DFT results

OFR2 gives Ge substituting for Si (10-fold site) in Y5Si3 in Fmmm (1 in 12) a density of states within about 0.4 eV of the Fermi level of 1.056 states/eV per atom.
r2SCAN predicts that ScHfN2 in P4/mmm has a density of states within about 0.4 eV of the Fermi level of 0.209 states/eV per atom.
PBEsol predicts that tetragonal NbRu4Al3 in I4/mmm has a density of states within about 0.4 eV of the Fermi level of 0.540 states/eV per atom, a shear modulus (Hill average) of 112.9 GPa, a Young's modulus (Hill average) of 291.5 GPa, a highest zone-centre vibration of the computed cell of 353.6 cm⁻¹, an energy relative to the P4/mmm order of 17.58 meV/atom and a Poisson's ratio (Hill average) of 0.291.
HSEsol predicts that orthorhombic ZrRh8Sb2 in Immm has a density of states within about 0.4 eV of the Fermi level of 0.516 states/eV per atom.